Calculated properties

rhombohedral CaSc2Au4In [R-3m] by r2SCAN -> energy above hull (E_hull) 106 meV/atom, E_coh per atom 4.01 eV per atom, DOS(EF) 0.36 per eV per atom, unrenormalised electronic heat capacity coefficient 6.72 mJ/(mol K²), ρ 10.6 g/cm³, ΔEf with SOC -0.747 eV per atom
tetragonal Ca2Pd4AlSn3 [P-4m2] by r2SCAN -> energy above hull (E_hull) 72 meV/atom, E_coh per atom 4.11 eV per atom, DOS(EF) 0.51 per eV per atom, unrenormalised electronic heat capacity coefficient 12.1 mJ/(mol K²), ρ 6.90 g/cm³, ΔEf with SOC -0.716 eV per atom
tetragonal CuTa2O6 [P42/mnm] by r2SCAN -> energy above hull (E_hull) 40 meV/atom, E_coh per atom 6.63 eV per atom, DOS(EF) 0.11 per eV per atom, unrenormalised electronic heat capacity coefficient 2.34 mJ/(mol K²), ρ 8.46 g/cm³, ΔEf with SOC -2.532 eV per atom
CsCl-type HoZn by r2SCAN -> energy above hull (E_hull) 0.0 meV/atom, DOS(EF) 0.99 per eV per atom, unrenormalised electronic heat capacity coefficient 4.66 mJ/(mol K²), ρ 8.72 g/cm³
tetragonal Mg3Ag2Bi [P4/mmm] by r2SCAN -> energy above hull (E_hull) 98 meV/atom, E_coh per atom 2.34 eV per atom, DOS(EF) 0.27 per eV per atom, unrenormalised electronic heat capacity coefficient 3.84 mJ/(mol K²), ρ 6.57 g/cm³, ΔEf with SOC -0.138 eV per atom
W4Co2C [Fd-3m] by r2SCAN -> energy above hull (E_hull) 50 meV/atom, E_coh per atom 6.99 eV per atom, DOS(EF) 0.42 per eV per atom, unrenormalised electronic heat capacity coefficient 6.93 mJ/(mol K²), ρ 16.13 g/cm³, ΔEf with SOC 0.013 eV per atom
tetragonal La5GaTe4 [I4/m] by r2SCAN+rVV10 -> energy above hull (E_hull) 5 meV/atom, E_coh per atom 5.05 eV per atom, DOS(EF) 0.44 per eV per atom, unrenormalised electronic heat capacity coefficient 10.3 mJ/(mol K²), ρ 6.33 g/cm³, ΔEf with SOC -1.631 eV per atom
SrLaPt2As2 [P-3m1] by r2SCAN -> energy above hull (E_hull) 0.0 meV/atom, E_coh per atom 5.13 eV per atom, DOS(EF) 0.20 per eV per atom, unrenormalised electronic heat capacity coefficient 2.88 mJ/(mol K²), ρ 9.17 g/cm³, ΔEf with SOC -1.310 eV per atom
orthorhombic HoNiSn [Pnma] by r2SCAN (remark: 4f levels left out) -> energy above hull (E_hull) 0.0 meV/atom, DOS(EF) 0.52 per eV per atom, unrenormalised electronic heat capacity coefficient 3.69 mJ/(mol K²), ρ 9.54 g/cm³, ΔEf with SOC -0.712 eV per atom
Mn6Ge2CN [P-4m2] by r2SCAN -> energy above hull (E_hull) 11 meV/atom, E_coh per atom 4.21 eV per atom, DOS(EF) 0.35 per eV per atom, unrenormalised electronic heat capacity coefficient 8.3 mJ/(mol K²), ρ 6.47 g/cm³
Th2ScNi2 [P4/mbm] by r2SCAN -> energy above hull (E_hull) 0.0 meV/atom, E_coh per atom 5.40 eV per atom, DOS(EF) 0.80 per eV per atom, unrenormalised electronic heat capacity coefficient 9.45 mJ/(mol K²), ρ 9.69 g/cm³, ΔEf with SOC -0.390 eV per atom
trigonal PbCoPtO6 [P-31c] by r2SCAN+U -> energy above hull (E_hull) 86 meV/atom, DOS(EF) 0.39 per eV per atom, unrenormalised electronic heat capacity coefficient 8.19 mJ/(mol K²), ρ 9.13 g/cm³, ΔEf with SOC -0.875 eV per atom
orthorhombic Ag3MoBr8 [C222] by r2SCAN+U+rVV10 -> energy above hull (E_hull) 22 meV/atom, DOS(EF) 0.58 per eV per atom, unrenormalised electronic heat capacity coefficient 16.4 mJ/(mol K²), ρ 5.30 g/cm³
rhombohedral Ba2CaSbO6 [R-3] by r2SCAN -> energy above hull (E_hull) 31 meV/atom, E_coh per atom 5.12 eV per atom, DOS(EF) 0.54 per eV per atom, unrenormalised electronic heat capacity coefficient 12.8 mJ/(mol K²), ρ 5.78 g/cm³, ΔEf with SOC -2.541 eV per atom
hexagonal ZrTiAl [P63/mmc] by r2SCAN -> energy above hull (E_hull) 35 meV/atom, E_coh per atom 5.02 eV per atom, DOS(EF) 0.93 per eV per atom, unrenormalised electronic heat capacity coefficient 6.57 mJ/(mol K²), ρ 4.96 g/cm³
orthorhombic La2CuSi [Amm2] by r2SCAN -> energy above hull (E_hull) 38 meV/atom, E_coh per atom 4.61 eV per atom, DOS(EF) 0.67 per eV per atom, unrenormalised electronic heat capacity coefficient 6.32 mJ/(mol K²), ρ 5.95 g/cm³
rhombohedral La4Ag3In [R-3m] by r2SCAN -> energy above hull (E_hull) 12 meV/atom, E_coh per atom 3.70 eV per atom, DOS(EF) 0.86 per eV per atom, unrenormalised electronic heat capacity coefficient 16.32 mJ/(mol K²), ρ 7.21 g/cm³
Ba7In3N2 [Cmmm] by r2SCAN -> energy above hull (E_hull) 35 meV/atom, E_coh per atom 3.15 eV per atom, DOS(EF) 0.42 per eV per atom, unrenormalised electronic heat capacity coefficient 11.9 mJ/(mol K²), ρ 5.27 g/cm³
orthorhombic NbMnGa [Imma] by r2SCAN -> energy above hull (E_hull) 15 meV/atom, E_coh per atom 4.48 eV per atom, DOS(EF) 0.34 per eV per atom, unrenormalised electronic heat capacity coefficient 2.43 mJ/(mol K²), ρ 7.95 g/cm³
rhombohedral Hf2InB [R-3m] by r2SCAN -> energy above hull (E_hull) 63 meV/atom, E_coh per atom 5.84 eV per atom, DOS(EF) 0.43 per eV per atom, unrenormalised electronic heat capacity coefficient 4.04 mJ/(mol K²), ρ 10.61 g/cm³, ΔEf with SOC -0.512 eV per atom
monoclinic TaPdAu4 [C2/m] by r2SCAN -> energy above hull (E_hull) 78 meV/atom, E_coh per atom 4.38 eV per atom, DOS(EF) 0.50 per eV per atom, unrenormalised electronic heat capacity coefficient 7.08 mJ/(mol K²), ρ 17.67 g/cm³, ΔEf with SOC -0.112 eV per atom
tetragonal ScPt7Ge2 [I4/mmm] by r2SCAN -> energy above hull (E_hull) 14 meV/atom, E_coh per atom 5.88 eV per atom, DOS(EF) 0.27 per eV per atom, unrenormalised electronic heat capacity coefficient 6.4 mJ/(mol K²), ρ 15.89 g/cm³, ΔEf with SOC -0.682 eV per atom
monoclinic AsP3 [Pm] by r2SCAN+rVV10 -> energy above hull (E_hull) 77 meV/atom, E_coh per atom 3.35 eV per atom, DOS(EF) 0.12 per eV per atom, unrenormalised electronic heat capacity coefficient 1.12 mJ/(mol K²), ρ 3.90 g/cm³
orthorhombic La11Pd4Zn9 [Cmmm] by r2SCAN -> energy above hull (E_hull) 18 meV/atom, E_coh per atom 3.54 eV per atom, DOS(EF) 0.76 per eV per atom, unrenormalised electronic heat capacity coefficient 43.0 mJ/(mol K²), ρ 7.04 g/cm³